Simulation summary

We ran PET-OMat-S (machine-learned potential) on NaAgAu2Se2 [C2/m, monoclinic] and found that its unit cell volume is 341.6 Å³, its number of formula units Z is 2 and its volume per atom is 28.47 Å³.
We ran hybrid DFT (HSE06) on Cs2ZnGe3S8 [P21/c] (remark: it relaxed far from the starting structure) and found that its conventional cell volume is 1693 Å³ and its number of formula units Z is 4.